MgZr3 (Pm-3m)
functional: r²SCAN
volume of the conventional unit cell: 89.88 Å³
number of formula units Z: 1
volume per atom: 22.47 Å³

CrAl2Mo2C5 (R3m)
functional: SevenNet-0 (machine-learned potential)
volume of the unit cell (hexagonal axes): 301.2 Å³
number of atoms in the cell: 30
volume per atom: 10.04 Å³